Conduction-band electrons in monoclinic Sr4LaO(BO3)3 [Cm] was studied in r²SCAN + spin-orbit coupling, where its highest power factor over relaxation time (300 K) equals 3.1 ×10¹⁰ W/(m K² s), its highest power factor over relaxation time (600 K) equals 8.0 ×10¹⁰ W/(m K² s) and its highest power factor over relaxation time (900 K) equals 13 ×10¹⁰ W/(m K² s). Within r²SCAN+U, Ti2IrO6 [P21/c] is found to have a shear modulus of 99 GPa and a Young's modulus of 263 GPa. a ferroelectric orthorhombic ZrO2(100)/tetragonal CaMoO4(001) junction was studied in r²SCAN+rVV10 with HSE06 band edges, where its valence offset (film less substrate) equals 0.573 eV and its conduction offset (film less substrate) equals 1.25 eV. Within r²SCAN+rVV10, orthorhombic TlCaIn2Br5 [Cmc21] is found to have a mean Bader basin volume (Tl) of 34.7 Å³, a mean Bader basin volume (Ca) of 13.7 Å³, a mean Bader basin volume (In) of 31.7 Å³ and a mean Bader basin volume (Br) of 40.0 Å³. triclinic RbRuH2Cl8 [P-1] was studied in r²SCAN+rVV10 shifted to the HSE06 gap, where its refractive index at long wavelengths equals 2.16, its electronic permittivity equals 4.66, its refractive index at 589 nm equals 3.06, its birefringence at long wavelengths equals 0.157, its birefringence at 589 nm equals 1.129 and its onset of direct absorption at 1 per μm equals 1.97 eV. Within GGA-PBEsol, monoclinic Pb2Ti4O9F2 [C2/m] (-2% biaxial strain in the (010) plane) is found to have a mean electron mass of 1.61 m_e. antifluorite Be2C was studied in r²SCAN, where its electron Frohlich coupling equals 0.500, its electron polaron binding equals 60 meV, its electron polaron mass equals 0.32 m_e, its hole Frohlich coupling equals 0.622, its hole polaron binding equals 74 meV and its hole polaron mass equals 0.52 m_e. Within r²SCAN, orthorhombic LaYCu3 [Cmcm] is found to have an absorption of a small sphere in water (400 to 700 nm) of 29 μm²/μm³ and an absorption of a small sphere in water (700 to 1350 nm) of 3.5 μm²/μm³. Within GGA-PBEsol, Sr3Y3N5 [Cm] is found to have a density of 5.00 g/cm³ and an energy above competing phases of 95 meV/atom. tetragonal La2MgP2 [P4/mbm] was studied in r²SCAN, where its interband ε2 (0.5 eV) equals 12, its interband ε2 (0.75 eV) equals 6.5, its interband ε2 (1 eV) equals 4.4, its interband ε2 (1.25 eV) equals 6.6, its interband ε2 (1.5 eV) equals 13 and its interband ε2 (2 eV) equals 18. Within r²SCAN, orthorhombic BiFeSe [Pbca] is found to have a states at the Fermi level per eV per atom of its element (Fe 3d) of 0.80, a states at the Fermi level per eV per atom of its element (Bi 6s) of 0.022, a states at the Fermi level per eV per atom of its element (Bi 6p) of 0.48 and a states at the Fermi level per eV per atom of its element (Se 4p) of 0.17. Within PET-OMat-S (machine-learned potential), Y2Fe2CSi2 [C2/m] (at 6 GPa) is found to have a lowest optical phonon at the zone centre (negative if imaginary) of 160.1 cm⁻¹. Cl replacing O in monoclinic Pr2(HPO3)3·H2O [P21/c] (site 4e at 0.34 0.12 0.8) was studied in HSE (remark: 4f levels left out), where its transition level above valence band (+1/-1) equals 4.81 eV and its transition level below conduction band (+1/-1) equals 2.62 eV. SnSi3O8 [P3221] was studied in G0W0 with spin-orbit coupling, where its calculated band gap equals 7.26 eV. Within r²SCAN+rVV10, triclinic LiRh(IO3)4 [P-1] is found to have a mean Bader charge (Li) of 0.91 e, a mean Bader charge (Rh) of 1.50 e, a mean Bader charge (I) of 2.70 e and a mean Bader charge (O) of -1.10 e. Within r²SCAN+U, rhombohedral La7Mo7O30 [R-3] is found to have a mean phonon frequency (La) of 121 cm-1, a mean phonon frequency (Mo) of 271 cm-1 and a mean phonon frequency (O) of 423 cm-1. anti-Ruddlesden–Popper Ca4As2O was studied in r²SCAN, where its field gradient Vzz (As) equals -4.23 ×10²¹ V/m², its field gradient's asymmetry (As) equals 0.00, its quadrupole coupling size (As) equals 31.8 MHz, its highest NQR line (As) equals 15.9 MHz, its field gradient Vzz (O) equals 3.82 ×10²¹ V/m² and its field gradient's asymmetry (O) equals 0.00. Within r²SCAN, MgVF5 [C2/c] is found to have a density of 3.410 g/cm³, a mean distance to the nearest neighbour of 1.925 Å, a lattice constant a of 8.351 Å, a lattice constant b of 6.196 Å, a lattice constant c of 7.018 Å and a β of the conventional cell of 114.1 °. trigonal CuRhAsO6 [P-31c] (at 300 K) was studied in r²SCAN, where its frequency below which heat is carried in 100 nm grains (50%) equals 100 cm-1 and its frequency below which heat is carried in 100 nm grains (90%) equals 260 cm-1. cubic CoAsS [P213] (at 300 K) was studied in r²SCAN, where its cubic forces at classical thermal displacements percent of harmonic equals 11, its four phonon percent of heat carrying phonons scattering equals 3 and its tunnelling percent of conductivity equals 0.00. a-Al0.7Hf0.22Si0.08OxNy (N/(N+O) = 0.34) was studied in r²SCAN+rVV10 (remark: a learned potential made the glass; this method failed its lab check; its conductivities tend to be low), where its Allen-Feldman thermal conductivity (100 K) equals 0.386 W/(m K), its Allen-Feldman thermal conductivity (150 K) equals 0.613 W/(m K), its Allen-Feldman thermal conductivity (200 K) equals 0.794 W/(m K), its Allen-Feldman thermal conductivity (250 K) equals 0.932 W/(m K), its Allen-Feldman thermal conductivity (400 K) equals 1.17 W/(m K) and its Allen-Feldman thermal conductivity (500 K) equals 1.25 W/(m K). Within r²SCAN+rVV10, the (10-17) surface of Bi2Sb2S3 [R-3m] is found to have a work function of 4.31 eV. orthorhombic WMoS2Se2 [Pmc21] was studied in rev-vdW-DF2, where its hole mass (harmonic mean over directions) equals 0.898 m_e. Within HSE06 + spin-orbit coupling, hole carriers in rhombohedral MgPt(BO3)2 [R-3] is found to have a Seebeck coefficient at 900 K (doping 1e+18 per cm³) of 839 μV/K, a Seebeck coefficient at 900 K (doping 1e+19 per cm³) of 641 μV/K, a Seebeck coefficient at 900 K (doping 1e+20 per cm³) of 443 μV/K and a Seebeck coefficient at 900 K (doping 1e+21 per cm³) of 244 μV/K. Within r²SCAN, a monoclinic PbZr3O7(001) slab [P21/m] (outermost layer O, subsurface O and Zr, from the bulk band edges) is found to have a surface electron affinity of 2.05 eV. rhombohedral HfTiCSe [R3m] was studied in r²SCAN, where its reflectance (450 nm) equals 34 %, its reflectance (550 nm) equals 38 %, its reflectance (633 nm) equals 44 % and its reflectance (650 nm) equals 44 %. Within r²SCAN shifted to the HSE06 gap, monoclinic Al(TeO3)F [P21/c] is found to have a refractive index at long wavelengths of 1.89, an electronic permittivity of 3.55, a refractive index at 589 nm of 1.92, a birefringence at long wavelengths of 0.113, a birefringence at 589 nm of 0.124 and a Abbe number of 35. rhombohedral Mg2TiGeO6 [R3] was studied in GGA-PBEsol, where its bulk modulus equals 176 GPa. Within r²SCAN, rhombohedral Ba2PdCu [R3m] is found to have a product of λ and the phonons' mean square energy of 28.6 meV² and a logarithmic mean energy of the phonons that couple in r2SCAN of 7.8 meV. Within r²SCAN, KNaBe2F6 [C2/c] is found to have an energy above hull of 0.0 meV/atom, a cohesive energy of 4.84 eV/atom and a density of 2.64 g/cm³. Within HSE, orthorhombic RbC [Immm] is found to have a calculated smallest direct gap of 4.471 eV. Within r²SCAN, tetragonal Y2Rh5InGe2 [P4/mbm] is found to have an absorption of a small sphere in water (400 to 700 nm) of 18 μm²/μm³ and an absorption of a small sphere in water (700 to 1350 nm) of 4.7 μm²/μm³.